eitelite Na2Mg(CO3)2 by PBE0 -> theoretical E_g^dir 7.50 eV
CsPb(BF4)Cl2 (P-4m2) by hybrid DFT (HSE06) -> theoretical E_g^dir 4.61 eV, theoretical band gap including spin-orbit coupling 3.31 eV, theoretical min. direct gap (incl. SOC) 3.53 eV
2H-YCuO2 (P63/mmc) by r2SCAN+U -> theoretical E_g^dir 3.53 eV, theoretical band gap including spin-orbit coupling 3.28 eV [experimental value: YCuO2 (phase not stated): optical gap 3.5 eV]
C5H5BO4 (P21/c) by hybrid DFT (HSE06) -> theoretical E_g^dir 3.50 eV, theoretical band gap including spin-orbit coupling 3.50 eV
Cs2KNpCl6 (R-3m) by hybrid DFT (HSE06) -> theoretical E_g^dir 3.67 eV
KNaCaSiS4 (P21212) by hybrid DFT (HSE06) -> theoretical E_g^dir 4.46 eV, density 2.28 g cm⁻³, decomposition energy (negative if stable) 17 meV/atom
Zn2SnSeSCl4 (Pcca) by hybrid DFT (HSE06) -> theoretical E_g^dir 2.57 eV, theoretical band gap including spin-orbit coupling 2.30 eV
LiSr3BiO6 (C2/c) by hybrid DFT (HSE06) -> theoretical E_g^dir 3.93 eV, theoretical band gap including spin-orbit coupling 3.71 eV, theoretical min. direct gap (incl. SOC) 3.96 eV
NaLiPo (P4/nmm) by r2SCAN+rVV10 -> theoretical E_g^dir 1.88 eV, theoretical band gap including spin-orbit coupling 1.18 eV
Li2YPuF8 (I-4) by hybrid DFT (HSE06) -> theoretical E_g^dir 3.71 eV
Nb3O7F (Cmmm) by DFT (r2SCAN) -> theoretical E_g^dir 2.80 eV
K3HoAc2Se6 (C2/m) by r2SCAN+rVV10 (remark: 4f levels left out) -> theoretical E_g^dir 2.86 eV, theoretical band gap including spin-orbit coupling 2.49 eV, theoretical min. direct gap (incl. SOC) 2.81 eV
CeFeCl6 (C2/m) by hybrid DFT (HSE06) -> theoretical E_g^dir 1.63 eV
Ag2CoGaF7 (Imma) by hybrid DFT (HSE06) -> theoretical E_g^dir 2.90 eV
CsCdInTe3 (C2/c) by LAK -> theoretical E_g^dir 1.65 eV [experimental value: band gap 1.78 eV (monoclinic)]
BeMnAlBO6 (C2) by hybrid DFT (HSE06) -> theoretical E_g^dir 3.15 eV, density 4.17 g cm⁻³, decomposition energy (negative if stable) 69 meV/atom